Simulation summary

- Cu2Al2SeS3 (C2): DFT-HSE06 total spin moment per formula unit 0.00 μB